First-principles data

[PET-MAD-S 1.6 (machine-learned potential)] Hg3SnMg2Se3Te3 in Cm: volume of the conventional unit cell (Z = 2) = 772.9 Å³
[r2SCAN] SnAgSeF in P4/nmm: cell volume (8 atoms) = 156.1 Å³
[PBE] AsSeI in P2_1/c: conventional cell volume = 417.8 Å³, number of atoms in the cell = 12
[PBE+D4] bcc strontium: unit cell volume = 111.5 Å³, number of atoms in the cell = 2
[r²SCAN+rVV10] TlCdBr2F in P21/m: cell volume V (10 atoms) = 267.7 Å³
[revTPSS] silver indium telluride in I-42d: volume of the unit cell = 540.0 Å³, number of atoms in the cell = 16
[HSE06] HfRb2O2F2 in I4/mmm: unit-cell volume (14 atoms) = 246.4 Å³
[r²SCAN+rVV10] MgAl2H8 in P1: unit cell volume = 109.3 Å³, number of atoms in the cell = 11
[PBEsol] La2GeSi in Pmc2_1: unit cell volume = 202.7 Å³, number of formula units Z = 2
[WC] LiHgSnSb2 in P-4m2: unit cell volume (Z = 1) = 149.5 Å³, volume per atom = 29.91 Å³
[PBE] rhodium cobalt silicide RhCo3Si4 in R3: volume of the unit cell (hexagonal axes, Z = 3) = 276.2 Å³
[PBEsol] Co-Fe compound CoFe in Cm: conventional cell volume = 130.9 Å³, number of formula units Z = 6
[rVV10] C4H9Cl2F3O3PTeSb in P2_1/c: unit-cell volume (96 atoms) = 1262 Å³
[r2SCAN] sodium strontium tantalum oxide Na3SrTaO5 in P-1: unit cell volume = 267.8 Å³, number of formula units Z = 2
[PBEsol] SbGaAlAs3 in C222_1: unit cell volume = 588.1 Å³, number of formula units Z = 4, volume per atom = 24.50 Å³
[r2SCAN] Zr-Cu-Ni compound Zr4CuNi in I422: unit cell volume (Z = 2) = 223.6 Å³
[LDA] δ3-molybdenum mononitride: unit cell volume = 154.6 Å³, number of formula units Z = 8, volume per atom = 9.664 Å³
[PET-MAD-S 1.6+D3(BJ) (machine-learned potential)] MoW2SiGe5 in C2: volume of the conventional unit cell = 259.4 Å³, number of formula units Z = 2
[PET-OMat-S (machine-learned potential)] W2TiCN2 in P3m1: unit-cell volume = 62.02 Å³, number of atoms in the cell = 6
[r2SCAN] Ba-Pd-Ga-Sn compound BaPd2GaSn in P4/nmm: unit cell volume = 227.2 Å³, number of formula units Z = 2, volume per atom = 22.72 Å³
[PBEsol] molybdenum niobium aluminum carbide MoNb2AlC3 in Cm: unit cell volume (14 atoms) = 160.7 Å³
[LDA] titanium nitride: unit cell volume = 72.72 Å³, number of atoms in the cell = 8
[PBE] ordered NiSi0.25Ge0.75 in Pm: unit-cell volume (8 atoms) = 108.4 Å³
[r²SCAN+D3(BJ)] Hg2STe in R3m: volume of the unit cell (hexagonal axes) = 721.2 Å³, number of atoms in the cell = 24